DFT results

Crystal	Space group	Functional	Conventional cell volume [Å³]	Number of atoms in the cell	Volume per atom [Å³]
zinc-blende ZnS	F-43m	PW91	163.5	8	20.44